Computed values

With PBEsol, we obtain for trigonal MoW₂ in P3̄m1 a volume of the conventional unit cell of 46.73 Å³, a number of atoms in the cell of 3 and a volume per atom of 15.58 Å³.
With r2SCAN, we obtain for monoclinic V₂TaHf₂Mg₄N₉ in C2/m a cell volume V of 371.5 Å³ and a number of atoms in the cell of 36.
Calculations on orthorhombic PtP₂ in Pnnm with r2SCAN yield a unit cell volume of 96.30 Å³ and a number of atoms in the cell of 6.
With PBEsol, we obtain for tetragonal ordered Cd₀.₂Mg₀.₈S₀.₂Se₀.₈ in I4̄m2 a unit-cell volume of 515.4 Å³, a number of atoms in the cell of 20 and a volume per atom of 25.77 Å³.
Calculations on tetragonal Na₃H₂At in I4/mmm with PET-MAD-S 1.6+D3(BJ) (machine-learned potential) yield a volume of the unit cell (Z = 2) of 244.1 Å³.
Calculations on monoclinic ordered InAs₀.₈P₀.₂ in C2 with r2SCAN+rVV10 yield a volume of the unit cell (40 atoms) of 1102 Å³ and a volume per atom of 27.56 Å³.
Calculations on Rb2AgInCl6 double perovskite in Fm-3m with r2SCAN+rVV10 yield a volume of the conventional unit cell of 1103 Å³ and a number of formula units Z of 4.
Calculations on triclinic Al₃Co₃Nb₂TaLi₃ in P1 with PBEsol yield a cell volume (24 atoms) of 319.0 Å³.
With HISS, we obtain for tetragonal Al₂CuAgSe₄ in I4̄2m a volume of the conventional unit cell of 368.7 Å³ and a number of formula units Z of 2.
With PBE+D3(BJ), we obtain for trigonal ordered Hg₀.₅Zn₀.₅Se₀.₅Te₀.₅ in P3m1 a volume of the unit cell (4 atoms) of 115.5 Å³.
With PBEsol, we obtain for cubic NiHoSb in F4̄3m a unit-cell volume of 242.4 Å³, a number of atoms in the cell of 12 and a volume per atom of 20.20 Å³.
Calculations on tetragonal RhNiTi₆ in I4/mmm with r2SCAN yield a unit-cell volume (Z = 2) of 247.5 Å³ and a volume per atom of 15.47 Å³.
Calculations on zinc-blende ZnSe in F-43m with RPBE yield a unit cell volume (8 atoms) of 195.3 Å³ and a volume per atom of 24.41 Å³.
With r2SCAN, we obtain for tetragonal HfCs₂BrI₅ in I4mm a unit cell volume of 800.9 Å³ and a number of atoms in the cell of 18.
Calculations on wurtzite InN in P6₃mc with PBEsol yield a cell volume V of 62.11 Å³ and a number of atoms in the cell of 4.
With rev-vdW-DF2, we obtain for trigonal MoHfS₃Te in P3m1 a unit cell volume (6 atoms) of 126.5 Å³.
With r2SCAN, we obtain for pyrite FeS₂ a unit cell volume (Z = 4) of 157.8 Å³.
With r2SCAN, we obtain for orthorhombic CdSiP₂ in Pna2₁ a volume of the unit cell of 341.0 Å³ and a number of atoms in the cell of 16.
With r2SCAN, we obtain for cubic Ni₃Si in Pm3̄m a unit-cell volume of 41.57 Å³ and a number of atoms in the cell of 4.
With r2SCAN, we obtain for monoclinic AgNa₂I₄ in C2/m a unit cell volume (Z = 4) of 1025 Å³ and a volume per atom of 36.61 Å³.
With r2SCAN, we obtain for trigonal TiHfScN₃ in P3m1 a unit cell volume (6 atoms) of 64.86 Å³.
With r2SCAN, we obtain for monoclinic CuAgO₃ in Cc a volume of the conventional unit cell (20 atoms) of 224.4 Å³.
With r2SCAN-L, we obtain for Ag4Se3S in Pm a unit cell volume of 174.1 Å³, a number of formula units Z of 1 and a volume per atom of 21.76 Å³.
Calculations on tetragonal In₄Ag₂Zr in P4/mmm with HISS yield a cell volume V (7 atoms) of 153.7 Å³ and a volume per atom of 21.95 Å³.